FeNi4SbTe2 (space group Pc) by DFT-r2SCAN -> cell volume (16 atoms) 297.0 Å³
YCl (space group #216) by DFT (LDA) -> cell volume (8 atoms) 221.2 Å³
La$_2$Se$_2$Po (space group #12) by DFT-PBEsol -> cell volume (Z = 2) 323.1 Å³
antimonselite (Sb$_2$Se$_3$) by rev-vdW-DF2 -> cell volume (20 atoms) 547.6 Å³
LiBeP (space group #187) by DFT-PBEsol -> cell volume 36.35 Å³, number of atoms in the cell 3
Sr$_2$NiCu (space group #160) by DFT-PBEsol -> cell volume (hexagonal axes) 345.1 Å³, number of formula units Z 3
Sr$_2$Ca(PO$_4$)$_2$ (space group #166) by DFT-r2SCAN -> cell volume (hexagonal axes, Z = 3) 482.8 Å³
LaRh$_2$Ga$_2$ (space group #129) by DFT-HSE06 -> cell volume (Z = 2) 187.8 Å³
Pb4ZnS5 (space group R-3m) by DFT-PBEsol -> cell volume (hexagonal axes, Z = 3) 705.2 Å³
fluorite-type PtAl$_2$ (space group #225) by SevenNet-l3i5 (machine-learned potential) -> cell volume 210.2 Å³, number of atoms in the cell 12, volume per atom 17.52 Å³
SnHg4Se2Te3 (space group Cm) by DFT-PBEsol -> cell volume 574.5 Å³, number of atoms in the cell 20, volume per atom 28.73 Å³
Ta$_2$CO (space group #187) by SevenNet-0 (machine-learned potential) -> cell volume 45.12 Å³, number of atoms in the cell 4, volume per atom 11.28 Å³
CrPbSTe (space group #160) by DFT-PBEsol (remark: not the ground state) -> cell volume (hexagonal axes) 272.0 Å³, number of formula units Z 3, volume per atom 22.67 Å³
Sc3AlN4 (space group I4/mmm) by MACE-MPA-0 (machine-learned potential) -> cell volume (16 atoms) 172.5 Å³
ScCr2ZrF12 (space group P1) by r2SCAN+U -> cell volume 230.2 Å³, number of formula units Z 1
MgMnN$_2$ (space group #166) by DFT-r2SCAN -> cell volume (hexagonal axes, Z = 3) 108.5 Å³, volume per atom 9.040 Å³